Sm3BiN (Pm-3m) by r2SCAN → density 9.28 g/cm³, energy above competing phases 118 meV/atom, states at Fermi level 0.64 per eV per atom